Q: What does HSE06 + spin-orbit coupling give for electron transport in half-Heusler ZrPdSn?
A: The S (300 K, doping 1e+18 cm⁻³) is -528 μV K⁻¹, the S (300 K, doping 1e+19 cm⁻³) is -332 μV K⁻¹, the S (300 K, doping 1e+20 cm⁻³) is -148 μV K⁻¹ and the S (300 K, doping 1e+21 cm⁻³) is -39 μV K⁻¹.

Task: estimate the r²SCAN with HSE06 band edges result for O on S's site in RbPt2S3 [R-3m] (in the growth that favours it most).
Answer: ΔHf (EF = E_VBM + Eg/2) 1.60 eV

Q: What does r²SCAN+rVV10 give for As1 Pb2 Te4 [C2/m, monoclinic]?
A: The magnetic moment per atom is 0.00 μB/atom.

Q: What does r2SCAN give for Al1 Ca1 Cu1 Zn1 [R3m, rhombohedral]?
A: The free-carrier plasma energy without interband screening is 5.66 eV, the lowest of the three principal unscreened plasma energies is 3.77 eV, the position of the lowest plasmon resonance is 11.70 eV, the plasmonic FOM (−Re ε/Im ε) at 633 nm is 0.87, the solar absorptance αs (opaque) is 35 % and the visible light transmission (VLT) through a 10 nm film is 43 %.

Q: What does r2SCAN give for FePS [P2/m]?
A: The free-carrier plasma frequency is 0.96 eV, the rms band velocity at the Fermi level is 2.33 ×10⁵ m/s, the ρ·λ is 135 ×10⁻¹⁶ Ω m², the minimum plasma energy ħω_p is 0.50 eV, the ωp,max is 1.13 eV and the product of resistivity and electron mean free path along the most favourable axis is 101 ×10⁻¹⁶ Ω m².

Q: What does PET-OMAD-S (machine-learned potential) give for Al1 N3 Sc2 [Pmmm, orthorhombic]?
A: The average volume per atom is 10.3 A^3/atom.

Q: What does r²SCAN+rVV10 give for Mn1 Se4 V1 [C2/m, monoclinic]?
A: The bulk modulus K is 41 GPa.

Q: What does HSEsol give for V_H⁰ in a sheet of H1 I2 La1 (64-atom simulation cell)?
A: The electron affinity is 3.35 eV.

Q: What does r2SCAN give for TiTa2V2B6 [Cmmm] (remark: metallic, and in good metals electrons carry most of the heat)?
A: The bulk-to-shear modulus ratio is 1.20, the longitudinal sound velocity vL is 8.18 km s⁻¹, the transverse speed of sound is 5.14 km s⁻¹, the average acoustic velocity is 5.66 km s⁻¹, the Debye characteristic temperature is 790 K and the minimal lattice thermal conductivity (k_min) is 2.3 W/(m K).

Task: estimate the r2SCAN result for Al3 Co1 Hf2 Ir2 Zr1 [Amm2, orthorhombic].
Answer: Vzz at the Zr nucleus 5.73 ×10²¹ V/m² and quadrupole asymmetry parameter for zirconium 0.11

Q: What does r2SCAN give for Ca1 Cu2 Ga2 La1 [P-3m1, trigonal]?
A: The imaginary dielectric function ε2 (interband only) at 3 eV is 7.1 and the imaginary dielectric function ε2 (interband only) at 5 eV is 6.4.

Q: What does HSE06 give for Ca2 Ge3 Mg1 Pt4 [P-4m2, tetragonal] (-3% equibiaxial strain in (110), other strain components zero)?
A: The calculated electronic band gap is 0.00 eV.

Task: estimate the r²SCAN+U result for K2Fe(SO4)2·6H2O Tutton salt.
Answer: bulk-to-shear modulus ratio 2.44, longitudinal sound velocity vL 4.36 km s⁻¹, transverse speed of sound 2.24 km s⁻¹, average acoustic velocity 2.51 km s⁻¹, Debye characteristic temperature 341 K and minimal lattice thermal conductivity (k_min) 1.0 W/(m K)

Q: What does r2SCAN give for Rh3IrB3 [R-3] (remark: metallic, and in good metals electrons carry most of the heat)?
A: The bulk-to-shear modulus ratio is 3.45, the longitudinal sound velocity vL is 5.44 km s⁻¹, the transverse speed of sound is 2.49 km s⁻¹, the average acoustic velocity is 2.80 km s⁻¹, the Debye characteristic temperature is 375 K and the minimal lattice thermal conductivity (k_min) is 1.2 W/(m K).

Task: estimate the r2SCAN result for HfNb3O6 [R-3] (remark: without LO-TO splitting).
Answer: highest-frequency Γ mode without LO–TO splitting 789 cm-1

Q: What does rev-vdW-DF2 give for Ti2SeS5 [Pm]?
A: The average volume per atom is 19.0 A^3/atom.